Simulation summary

| Formula | Space group | Method | Result |
|---|---|---|---|
| gallium protactinium bromide GaPaBr6 | C2/m | r2SCAN+rVV10 shifted to the HSE06 gap | computed E_onset − E_g 0.42 eV; direct-transition absorption onset at α = 10 × 10⁴ cm⁻¹ 3.04 eV; direct optical absorption coefficient α at λ = 589 nm 0.00 per μm; η_max of an ideal 0.5 μm thick solar cell (direct transitions only) 6.8 % |
| Pca21 HfO2(100) on P2/c ScTaO4(010) | - | r2SCAN+rVV10 | ideal work of separation (W_sep) 2.68 J m⁻²; minimum atom–atom distance between film and substrate 2.07 angstrom; interfacial dipole shift 0.92 eV |